DFT results

Pb2CdSnS4 (P4mm), +1.5% biaxial strain in the (001) plane, other dimensions held by PBE0 → theoretical Eg^dir 1.161 eV
tetragonal Na₂FrAsS₄ (No. 121), ε_biax = +2.25% in the (100) plane, all other strains zero by PBEsol → theoretical band gap 2.01 eV
monoclinic Zn₂Te₃O₈ (No. 15) by strained cells' levels (r²SCAN, without spin-orbit coupling) → conduction-band deformation potential 1.4 eV
Pb3Hf2SnO9 (P3m1), on the lattice of Pb3Hf2TiO9 by WC → theoretical band gap 2.97 eV
BaInVF6 (P3m1) by r²SCAN+U → Pugh's ratio B/G 2.31, longitudinal elastic wave velocity (vl) 3.77 km s⁻¹, transverse elastic wave velocity vt 1.98 km s⁻¹, average sound speed v_avg 2.21 km s⁻¹, Debye temp. 267 K, minimal lattice thermal conductivity (k_min) 0.70 W/(m K)
tetragonal Pt₃FeCa₂Ge₄ (No. 115) by r2SCAN → maximum integrated spin magnetization within an atomic sphere 2.85 μB
BeSnP2 (I-42d) by an optimally tuned hybrid (PBE-based) → tuned short-range Hartree–Fock exchange fraction 21.4 %, quadratic spread of the Wannier function used to tune the functional 7.75 Å²
α-divanadium pentoxide (No. 59), nitrogen-for-oxygen substitution, on the 4e position, fractional coordinates 0.25, 0.57, 1.0 by r²SCAN+rVV10 with HSE06 band edges → triple donor level (2+/3+) above Ev 1.75 eV, triple donor level (2+/3+) below Ec 1.51 eV
MnBeGeSiAs4 (I-4) by LAK → maximum local spin moment 4.257 μB
hexagonal Cu₃Pd₂Sr (No. 191), (10-11) slab, Pd termination above SrCu₂ by r2SCAN → E_vac − EF 3.56 eV
orthorhombic VTi₄N (No. 36) by r2SCAN → intraband plasma frequency 1.99 eV, RMS Fermi velocity 1.67 ×10⁵ m/s, product of electrical resistivity ρ and carrier mean free path λ 23.9 ×10⁻¹⁶ Ω m², ωp,min 1.66 eV, plasma frequency along the direction where it is highest 2.48 eV, ρλ product along the best axis 17.3 ×10⁻¹⁶ Ω m²
Ag2HgSiTe4 (I-42m), holes by r²SCAN + spin-orbit coupling (remark: The undoped crystal's own electrons and holes change the coefficient by 10 μV/K or more up to 10¹⁸ per cm³ at 300 K, up to 10¹⁹ at 600 K and up to 10²⁰ at 900 K, and the second set's often at heavier doping and lower temperature too. Those values, of which some even have their sign reversed, hang on the gap, and on giving electrons and holes the same relaxation time. r2SCAN usually makes a gap too narrow. HSE06 gives these bands a gap of 0.48 eV) → peak relaxation-time-normalized power factor at 300 K with S at least 100 μV K⁻¹ in absolute value 5.0 ×10¹⁰ W/(m K² s), peak relaxation-time-normalized power factor at 600 K with S at least 100 μV K⁻¹ in absolute value 25 ×10¹⁰ W/(m K² s)
rhombohedral PaCe₃Cs₃Se₈ (No. 166) by r²SCAN+rVV10 → cesium electric field gradient (Vzz) -11.2 ×10²¹ V/m², η of the EFG at Cs 0.40, size of the Cs NMR quadrupolar coupling CQ 0.931 MHz, Cs NQR frequency ν_NQR (highest line) 0.196 MHz
1L-MgAl₂Se₄/1L-phosphorene by r²SCAN+rVV10 with HSE06 band edges (remark: this method failed a lab check: barrier for holes) → valence band offset Ev(bottom layer) − Ev(top layer) -0.00675 eV
β-elemental tin (No. 141), ε_biax = +2% in the (110) plane, all other strains zero by HSE06 → minimum optical phonon frequency ω_min at the Γ point (imaginary modes negative) 46.26 1/cm
tetragonal RuU₂C₂ (No. 139) by r2SCAN → average on-site force constant of U 236 N/m, average on-site force constant of Ru 127 N/m, average on-site force constant of C 139 N/m